- tetragonal SnPt5P (space group P4/mmm, #123): DFT (r2SCAN) formation energy -0.41 eV per atom
- monoclinic RaPuP2O8 (space group C2/c, #15): DFT (r2SCAN) formation energy -3.03 eV per atom